Computed values

Sc8C4N (R-3m, rhombohedral) / r²SCAN / bulk elastic modulus: 111 GPa
Y2Mn3Ni (P63/mmc, hexagonal) / r²SCAN / bulk elastic modulus: 67 GPa
Mg30FeVO32 (P4/mmm) / r2SCAN+U / bulk elastic modulus: 168 GPa
Ti4Os5Ge (P4/m) / r²SCAN / bulk elastic modulus: 268 GPa